{"formula": "C10H26IKN2O6", "sg": "P-1", "case": "holes", "xc": "HSE06 with spin–orbit coupling", "remark": "The holes are so heavy that they may hop rather than move in bands, which the calculation assumes", "Seebeck coefficient (1e+18 cm⁻³ doping, 300 K) [μV K⁻¹]": 726, "Seebeck coefficient (1e+19 cm⁻³ doping, 300 K) [μV K⁻¹]": 528, "Seebeck coefficient (1e+20 cm⁻³ doping, 300 K) [μV K⁻¹]": 330, "Seebeck coefficient (1e+21 cm⁻³ doping, 300 K) [μV K⁻¹]": 138}
{"formula": "ZnMgTe2", "sg": "R3m", "case": "free holes", "xc": "r²SCAN with spin–orbit coupling", "Seebeck coefficient (1e+18 cm⁻³ doping, 300 K) [μV K⁻¹]": 465, "Seebeck coefficient (1e+19 cm⁻³ doping, 300 K) [μV K⁻¹]": 278, "Seebeck coefficient (1e+20 cm⁻³ doping, 300 K) [μV K⁻¹]": 130, "Seebeck coefficient (1e+21 cm⁻³ doping, 300 K) [μV K⁻¹]": 36}
{"formula": "ZnCaOSe", "sg": "P6_3mc", "case": "free holes", "xc": "HSE06 with spin–orbit coupling", "Seebeck coefficient (1e+18 cm⁻³ doping, 300 K) [μV K⁻¹]": 441, "Seebeck coefficient (1e+19 cm⁻³ doping, 300 K) [μV K⁻¹]": 250, "Seebeck coefficient (1e+20 cm⁻³ doping, 300 K) [μV K⁻¹]": 102, "Seebeck coefficient (1e+21 cm⁻³ doping, 300 K) [μV K⁻¹]": 44}
{"formula": "Zn3CdTe4", "sg": "P-43m", "case": "free holes", "xc": "HSE06 with spin–orbit coupling", "Seebeck coefficient (1e+18 cm⁻³ doping, 300 K) [μV K⁻¹]": 462, "Seebeck coefficient (1e+19 cm⁻³ doping, 300 K) [μV K⁻¹]": 267, "Seebeck coefficient (1e+20 cm⁻³ doping, 300 K) [μV K⁻¹]": 103, "Seebeck coefficient (1e+21 cm⁻³ doping, 300 K) [μV K⁻¹]": 29}